| Formula | Symmetry | Case | Functional | Remark | Defect formation energy E^f for a mid-gap Fermi level [eV] |
|---|---|---|---|---|---|
| Sr6CaHf(BO3)6 | R-3 | N on O's site, site 18f at 0.04 0.16 0.38, in the growth that favours it most | r2SCAN with HSE06 band edges | - | 1.62 |
| CuAuGa2O4 | P-6m2 | F on O's site, site 2h at 1/3 2/3 0.32, in the growth that favours it most | r2SCAN with HSE06 band edges | further charges may be stable | 1.62 |
| Na14Mg2Te9 | P-3, trigonal | magnesium monovacancy, in the growth that favours it most | r2SCAN+rVV10 with HSE06 band edges | further charges may be stable | 1.40 |
| ordered AlSb0.25As0.75 | P-43m, cubic | arsenic monovacancy, in the growth that favours it most | r2SCAN+rVV10 with HSE06 band edges | - | 2.58 |
| yavapaiite-type BaGe(PO4)2 | - | germanium-site arsenic, in the growth that favours it most | r2SCAN with HSE06 band edges | - | 0.74 |
| Sr3Ta6Si4O26 | P-62m, hexagonal | strontium-site samarium, in the growth that favours it most | r2SCAN with HSE06 band edges | - | -0.70 |
| Ba2ZnBi2 | Ibam, orthorhombic | zinc monovacancy, in the growth that favours it most | r2SCAN+rVV10 with HSE06 band edges | - | 0.16 |
| MgHg2S3 | Cmc2_1, orthorhombic | interstitial hydrogen atom, in the growth that favours it most | r2SCAN+rVV10 with HSE06 band edges | - | 0.75 |
| ZnSn2O5 | Cmcm, orthorhombic | zinc-site erbium, in the growth that favours it most | r2SCAN with HSE06 band edges | - | -0.84 |
| V2O5 | Pnma | interstitial O, in equilibrium with the phases into which the crystal would decompose | r2SCAN+rVV10 with HSE06 band edges | - | 0.98 |
| CuInW2O8 | C2/c, monoclinic | indium monovacancy, in the growth that favours it most | r2SCAN with HSE06 band edges | further charges may be stable | 0.05 |
| La2Pd2O5 | P4_2/m, tetragonal | interstitial hydrogen atom, in the growth that favours it most | r2SCAN with HSE06 band edges | - | 1.36 |
| Ca5(BO3)3F | Cm, monoclinic | boron-site silicon, site 4b at 0.42 0.3 0.05, in the growth that favours it most | r2SCAN with HSE06 band edges | - | 0.24 |
| MgAl2S4 | Pnma | Al vacancy, site 4a at 0 0 0, in the growth that favours it most | r2SCAN with HSE06 band edges | - | 2.11 |
| ordered Hg0.25Cd0.75S | P-43m, cubic | antisite cadmium on the mercury sublattice, in the growth that favours it most | r2SCAN+rVV10 with HSE06 band edges | - | -0.09 |
| AgGaGeS4 | I-4 | Pr on Ag's site, in the growth that favours it most | r2SCAN with HSE06 band edges | - | 2.30 |
| Er3CuSnS7 | P63 | Mg on Cu's site, in the growth that favours it most | r2SCAN with HSE06 band edges | further charges may be stable | 0.96 |
| silver orthothiophosphate (Ag3PS4) | Pmn2_1, orthorhombic | interstitial lithium atom, in the growth that favours it most | r2SCAN with HSE06 band edges | further charges may be stable | 1.01 |
| ZnSiAsP | I2_12_12_1, orthorhombic | interstitial hydrogen atom, in the growth that favours it most | r2SCAN with HSE06 band edges | - | 1.71 |
| emplectite BiCuS2 | - | sulfur interstitial, in the growth that favours it most | r2SCAN+rVV10 with HSE06 band edges | - | 2.02 |
| Tl2SiS3 | P-1 | P on Si's site, in the growth that favours it most | r2SCAN+rVV10 with HSE06 band edges | - | 0.69 |
| NaPr(SeO4)2 | P-1, triclinic | oxygen monovacancy, site 2i at 0.44 0.41 0.18, in equilibrium with the phases into which the crystal would decompose | r2SCAN with HSE06 band edges | further charges may be stable | 0.55 |
| Cu2InGaS4 | I-4 | N on S's site, in the growth that favours it most | r2SCAN with HSE06 band edges | - | 2.17 |
| antifluorite Mg2Sn | Fm-3m | Al on Mg's site, in the growth that favours it most | r2SCAN with HSE06 band edges | - | 0.68 |